DFT results

Calculations on dibismuth tricarbonate (Cm, No. 8) with rev-vdW-DF2 yield a formation energy of -1.40 eV per atom.
Calculations on an AlGaAs2(100) [zincblende (110)]/ZnSe(110) stack with r²SCAN+rVV10 with dielectric-dependent hybrid r²SCAN band edges (remark: not checked against measurements) yield a valence offset (film less substrate) of 1.05 eV and a conduction offset (film less substrate) of 0.16 eV.
Calculations on Ti4Pt5Zn (P4/mmm) with DFT-r2SCAN yield a mean Bader charge (Ti) of 1.43 e, a mean Bader charge (Pt) of -1.26 e and a mean Bader charge (Zn) of 0.57 e.
With r²SCAN+U+rVV10, we obtain for K3Cr2Cl7 (potassium chromium chloride) (I4/mmm, No. 139) a states at the Fermi level per eV per atom of its element (Cr 3d) of 0.68 and a states at the Fermi level per eV per atom of its element (Cl 3p) of 0.053.
With DFT-r2SCAN, we obtain for Sr2CdTeO6 (P21/c) an energy above hull of 0.0 meV/atom, a cohesive energy of 4.57 eV/atom, a density of 6.16 g/cm³ and a formation energy with spin-orbit coupling of -2.167 eV/atom.
Calculations on Sr2BiCuO6 (strontium bismuth copper oxide) (C2/m, No. 12) with DFT-HSE06 yield a computed least direct gap of 2.48 eV, a computed band gap with spin-orbit coupling of 2.07 eV and a computed least direct gap with spin-orbit coupling of 2.48 eV.
Calculations on La2ScPt3Ge4 (P-4m2) with DFT-r2SCAN yield an electrons per atom (filled shells, Pt 5d) of 8.9, a band centre from the Fermi level (filled shells, Pt 5d) of -3.78 eV, an electrons per atom (filled shells, Ge 4s) of 1.4, a band centre from the Fermi level (filled shells, Ge 4s) of -8.81 eV, an electrons per atom (filled shells, Ge 4p) of 2.9 and a band centre from the Fermi level (filled shells, Ge 4p) of -3.17 eV.
With DFT-r2SCAN, we obtain for ytterbium oxysulfide (P-3m1, No. 164) a mean phonon frequency (Yb) of 130 cm-1, a mean phonon frequency (O) of 411 cm-1 and a mean phonon frequency (S) of 241 cm-1.
With optB88-vdW, we obtain for neutral antisite Ag on the Pt sublattice in intermetallic Pt4Ag5 (I4/mmm, No. 139) (27-atom supercell) a density of states within about 0.4 eV of the Fermi level of 0.581 states/eV per atom.
Calculations on Fm-3m Pt(111) on P-3m1 Ag2F(01-11) with r²SCAN+rVV10 yield a work of separation of 2.09 J/m², a shortest distance across of 2.56 Å and a contact potential of 1.10 eV.
With r²SCAN with HSE06 band edges, we obtain for a substitutional Mg impurity at the Cu site in LaBiCu2O2Se2 (P4mm, No. 99) (in the growth limit that most favours this defect) a formation energy with Fermi level at valence band top (charge +1) of 1.49 eV and a formation energy with Fermi level at valence band top (charge 0) of 2.49 eV.
Calculations on Y3Mg2RuIr2Zn (Amm2, No. 38) with DFT-r2SCAN yield a plasma frequency of 2.87 eV, a rms Fermi velocity of 4.69 ×10⁵ m/s, a resistivity times mean free path of 31.1 ×10⁻¹⁶ Ω m², a lowest plasma frequency of 2.68 eV, a highest plasma frequency of 3.23 eV and a resistivity times mean free path along best axis of 26.8 ×10⁻¹⁶ Ω m².
Calculations on YCu2O4 (yttrium copper oxide) (C2/c, No. 15) (T = 600 K) with DFT-r2SCAN yield a frequency below which heat is carried in 100 nm grains (50%) of 96 cm-1 and a frequency below which heat is carried in 100 nm grains (90%) of 215 cm-1.
With DFT-PBEsol, we obtain for CrB-type tantalum monoboride a density of states within about 0.2 eV of the Fermi level of 0.212 states/eV per atom and a mean Fermi velocity of 6.550 10⁵ m/s.
Calculations on CoSi3P3 (P21) (at 300 K) with DFT-r2SCAN yield a lattice thermal conductivity of 32 W/(m K), an isotopically pure lattice thermal conductivity of 32 W/(m K), a lattice thermal conductivity in 100 nm grains of 13 W/(m K), a lattice thermal diffusivity of 15 mm²/s, an isochoric heat capacity of 2.18 MJ/(m³ K) and a heat capacity weighted anharmonic linewidth percent of frequency of 0.24.
Calculations on rutile titanium(IV) oxide with DFT-r2SCAN yield a quadrupole coupling size (O) of 1.61 MHz and a highest NQR line (O) of 0.431 MHz.
Calculations on ordered Cd0.5Hg0.5Se0.5S0.5 (R-3m, No. 166) ((4,4) superlattice) with DFT-r2SCAN yield a formation energy of -0.37 eV per atom.
With DFT-r2SCAN, we obtain for intermetallic Pt4Zn (I4/m, No. 87) a plasma frequency of 3.29 eV, a rms Fermi velocity of 2.48 ×10⁵ m/s, a resistivity times mean free path of 14.8 ×10⁻¹⁶ Ω m², a lowest plasma frequency of 3.12 eV, a highest plasma frequency of 3.37 eV and a resistivity times mean free path along best axis of 13.9 ×10⁻¹⁶ Ω m².
Calculations on O vacancy in Ag2ScInO4 (P-3m1) (site 2d at 1/3 2/3 0.08) with r²SCAN with HSE06 band edges (remark: further charges may be stable) yield a zero phonon line (electron capture at charge +2) of 1.24 eV, a relaxation energy (electron capture at charge +2) of 0.41 eV, a mean phonon energy (electron capture at charge +2) of 44 meV, a lower bound on the Huang Rhys factor (electron capture at charge +2) of 9.3, a classical barrier to nonradiative capture (electron capture at charge +2) of 0.43 eV and an emission peak if radiative (electron capture at charge +2) of 0.84 eV.
With DFT-r2SCAN, we obtain for intermetallic V2Mo3 (R-3m, No. 166) an elastic constant (C11) of 360 GPa, an elastic constant (C12) of 170 GPa, an elastic constant (C13) of 202 GPa, an elastic constant (C33) of 318 GPa, an elastic constant (C44) of 117 GPa and an elastic constant (C14) of 31.3 GPa.
With r²SCAN+D3(BJ)-ATM+SOC, we obtain for Cu3AlS4 (copper aluminum sulfide) (I-42m, No. 121) a volume of 17.7 Å³ per atom.
Calculations on a neutral Cl-site vacancy in cubic perovskite rubidium trichloromanganate (40-atom supercell) with DFT-PBEsol yield a mean outward shift of the defect site's first shell of neighbours of 0.116 Å and a largest shift of a host atom of 0.174 Å.
With DFT-r2SCAN, we obtain for ScSe (P63/mmc) a computed band gap of 0.00 eV.
With DFT-r2SCAN, we obtain for L10-ordered FeAu an absorption of a small sphere in water (400 to 700 nm) of 24 μm²/μm³ and an absorption of a small sphere in water (700 to 1350 nm) of 4.2 μm²/μm³.